Computed values

compound, symmetry, theory, result
Sc3MgN, Cm, DFT-r2SCAN, elastic constant (C44) 57.4 GPa; elastic constant (C55) 21.9 GPa; elastic constant (C66) 34.6 GPa; elastic constant (C15) 17.3 GPa; elastic constant (C25) -12.3 GPa; elastic constant (C35) -19.7 GPa
Y6CSe5, C2/m, DFT-r2SCAN, elastic constant (C11) 146 GPa; elastic constant (C12) 46.4 GPa; elastic constant (C13) 58.3 GPa; elastic constant (C22) 142 GPa; elastic constant (C23) 56.6 GPa; elastic constant (C33) 132 GPa
Cu4Zn3Al, I4/mmm, DFT-r2SCAN, elastic constant (C11) 246 GPa; elastic constant (C12) 33.6 GPa; elastic constant (C13) 127 GPa; elastic constant (C33) 153 GPa; elastic constant (C44) 106 GPa; elastic constant (C66) 11.9 GPa
Fe6Ga5, C2/m, DFT-r2SCAN, elastic constant (C46) 2.2 GPa
YSc3Ni2, Pmc2_1, DFT-r2SCAN, elastic constant (C11) 111 GPa; elastic constant (C12) 60.6 GPa; elastic constant (C13) 63.3 GPa; elastic constant (C22) 108 GPa; elastic constant (C23) 55.5 GPa; elastic constant (C33) 91.0 GPa
Rb2Te, P6_3/mmc, r²SCAN+rVV10, elastic constant (C11) 32.0 GPa; elastic constant (C12) 20.8 GPa; elastic constant (C13) 5.4 GPa; elastic constant (C33) 24.5 GPa; elastic constant (C44) 8.9 GPa
C9H11NO5, P2_1, r²SCAN+rVV10, elastic constant (C46) -2.9 GPa
Sc3Au4In, P4/mmm, DFT-r2SCAN, elastic constant (C11) 161 GPa; elastic constant (C12) 61.3 GPa; elastic constant (C13) 106 GPa; elastic constant (C33) 132 GPa; elastic constant (C44) 50.4 GPa; elastic constant (C66) 22.4 GPa